- RbYVCl6 (No. 163): r2SCAN+U+rVV10 shifted to the HSE06 gap refractive index at 589 nm (E ⊥ c) 1.70, n (E ∥ c, λ = 589 nm) 1.67
- Ba3Ag4Zn4 (Immm): r2SCAN average volume per atom 26.5 Å³/atom
- WCrRuPt (No. 47): r2SCAN EFG asymmetry parameter η at the Ru site 0.40
- Sr2O(OH)2 (No. 164): r2SCAN+rVV10 heat of formation -2.26 eV/atom
- Mg2Ir3PtGe4 (No. 115): r2SCAN 5d-projected local density of states at the Fermi level per eV per platinum atom 0.22, 5d-projected local density of states at the Fermi level per eV per iridium atom 0.49, 4s-projected local density of states at the Fermi level per eV per germanium atom 0.045, 4p-projected local density of states at the Fermi level per eV per germanium atom 0.36
- Sr3WN4 (No. 61): r2SCAN energy above the convex hull 0.0 meV atom⁻¹, atomisation energy per atom 5.24 eV/atom, crystallographic density D_x 5.61 g/cm^3, spin-orbit-corrected formation energy per atom -1.175 eV/atom
- BaTa2Se6 (No. 162): HSE06 crystallographic density D_x 5.927 g/cm^3, mean nearest-neighbour (NN) spacing 2.649 angstrom, lattice constant a 6.730 angstrom, cell parameter along the c axis 6.949 angstrom, ⟨d⟩ from the Se site to its 2 NNs 2.563 angstrom
- MgIrZn2 (I4/mmm), (100) surface, 7.6 Å film: r2SCAN+SOC work function φ 4.16 eV
- Mg3Mn2Si4O14 (C2/c): r2SCAN+U energy above the convex hull 76 meV atom⁻¹, crystallographic density D_x 3.31 g/cm^3
- ScNiPtZn (I-4m2): r2SCAN heat of formation -0.73 eV/atom
- NdNiC2 (No. 38): r2SCAN 450 nm reflectance 36 %, 550 nm reflectance 36 %, 633 nm reflectance 40 %, 650 nm reflectance 41 %
- SiZrTi2O8 (No. 89): PBEsol absorption edge at α = 10 μm⁻¹ 3.096 eV, reflectivity R(λ = 589 nm) 23.12 %, refractive index n (λ = 589 nm) 2.843, extinction coefficient at 589 nm 0.153, refractive index n (λ = 193 nm) 2.389, extinction coefficient at 193 nm 1.905
- (Ti0.25Cr0.75)2AlC (No. 194), random-alloy phase: r2SCAN average sphere-integrated spin moment magnitude per Cr atom 1.30 μB, average sphere-integrated spin moment magnitude per C atom 0.07 μB
- Cs2AgSbCl6 double perovskite (Fm-3m): r2SCAN + SOC Seebeck coefficient S of the undoped material at 900 K -49 μV/K
- Mg4Ag3In (No. 123): r2SCAN electronic DOS at the Fermi energy 0.27 per eV per atom
- TiZnSi (No. 63): PET-OMAD-S (machine-learned potential) bulk modulus B 115 GPa
- tetragonal Ti3Ge (110)/SiC (110) (F-43m) interface: r2SCAN+rVV10 minimum atom–atom distance between film and substrate 2.05 angstrom, interface dipole -1.18 eV
- Sc4MgCuGa2 (No. 166): r2SCAN L* value 77, CIELAB red-green coordinate a* 1, colour coordinate b* 1, C*_ab 1
- TaPt (No. 63), -1.5% isotropic strain within the (010) plane: EAM (force field) ΔE vs. the undeformed cell 6.626 meV atom⁻¹, average in-plane stress (tensile positive) -4.213 GPa
- Lu6IrO12 (No. 148): r2SCAN electron band mass 17.00 m_0
- InAl3O6 (No. 33): r2SCAN heat of formation -2.87 eV/atom
- Y4PtAsTe2 (P2/m): r2SCAN+rVV10 heat of formation -1.57 eV/atom
- B20 RuGe (No. 198), Cl substitutional on Ge (Cl_Ge), sublattice concentration 1/16: PBEsol (remark: doubtful) M_tot per cell 0.350 μB, maximum local spin moment 0.037 μB
- Hg3SeS2 (No. 36): r2SCAN + SOC (remark: The undoped crystal's own electrons and holes change the coefficient by 10 μV/K or more up to 10¹⁹ per cm³ at 300 K, up to 10²⁰ at 600 K and up to 10²⁰ at 900 K, and the second set's often at heavier doping and lower temperature too. Those values, of which some even have their sign reversed, hang on the gap, and on giving electrons and holes the same relaxation time. r2SCAN can close a real gap. HSE06 gives these bands a gap of 0.23 eV) relaxation-time-normalized electrical conductivity of the undoped crystal at 300 K 0.84 ×10¹⁸ per Ω m s, relaxation-time-normalized electrical conductivity of the undoped crystal at 600 K 2.0 ×10¹⁸ per Ω m s, relaxation-time-normalized electrical conductivity of the undoped crystal at 900 K 3.5 ×10¹⁸ per Ω m s
- CrVS3 (P21/m), at 600 K: r2SCAN κ_lat (a axis) 4.0 W/(m K), κ_L along b 7.9 W/(m K), lattice thermal conductivity along the c axis 3.5 W/(m K)
- KTmCl4 (C2/c): r2SCAN+rVV10 electron DOS mass m_de 5.8 m_0, effective conduction band density of states (300 K) 3.5e+20 cm^-3, energy difference between the first and second conduction bands 0.00 eV, hole effective mass 3.1 m_0, valence band DOS mass 11 m_0, hole effective density of states (Nv) at 300 K 8.9e+20 cm^-3
- Al5N3As2 (No. 5): Hartree-Fock theoretical bandgap 7.46 eV
- Sr2NiZn3Ge4 (No. 115): r2SCAN electronic DOS at the Fermi energy 0.40 per eV per atom
- potassium electro-sodalite (K4Al3Si3O12), temp. 300 K: r2SCAN (remark: metallic, and in good metals electrons carry most of the heat; the lattice part leaves out scattering by electrons, so may be too high) lattice thermal conductivity 2.1 W/(m K), phonon thermal conductivity of the isotopically pure crystal 2.1 W/(m K), polycrystalline lattice thermal conductivity (100 nm grain size) 1.8 W/(m K), lattice thermal diffusivity α_L 1.3 mm²/s, ρc_v 1.59 MJ/(m³ K), heat-capacity-weighted anharmonic linewidth-to-frequency ratio in percent 3.1
- PtAuAg2 (No. 166), -2.4% strain applied along the [0001] axis: r2SCAN average transverse strain 0.794 %
- CuAg3 (No. 221): r2SCAN+SOC heat of formation 0.09 eV/atom
- SrTi2O5 (No. 63), (001)-oriented surface: r2SCAN γ_surf 0.73 J/m²